hexagonal Be3N2, (0001) biaxial strain, ε = +1.5%
functional: HSE06
strain normal to the (0001) plane: -0.511 %

rhombohedral BiSb3S3 (R-3m), (0001) biaxial strain, ε = +1%
functional: r2SCAN+D3(BJ)
strain normal to the (0001) plane: -1.527 %

Sc2Ti3N4 (P-3m1), +2% biaxial strain in the (0001) plane
functional: r2SCAN
strain normal to the (0001) plane: -0.869 %

Ni3Co (P63/mmc), +1.2% biaxial strain in the (0001) plane
functional: PBEsol
strain normal to the (0001) plane: -0.818 %